Formula & Symmetry & Theory & Result \\
\hline
tetragonal Li$_2$MnCl$_4$ & I$\bar{4}$ & DFT-HSE06 & volume of the unit cell 345.3 Å³; number of formula units Z 2; volume per atom 24.67 Å³ \\
rhombohedral Zr$_3$Mo$_3$Bi$_2$ & R32 & DFT-PBE & volume of the unit cell (hexagonal axes, 24 atoms) 478.2 Å³; volume per atom 19.93 Å³ \\
AgCoPuCl6 & P-31c & r2SCAN+U & volume of the unit cell 454.7 Å³; number of formula units Z 2 \\
rhombohedral NiFe & R$\bar{3}$m & PET-OMat-S (machine-learned potential) & volume of the unit cell (hexagonal axes) 62.12 Å³; number of atoms in the cell 6; volume per atom 10.35 Å³ \\